We ran r²SCAN on Hf₃Zr₂Ga₃ in P6₃/mcm, hexagonal and found that its heat of formation is -0.53 eV atom⁻¹.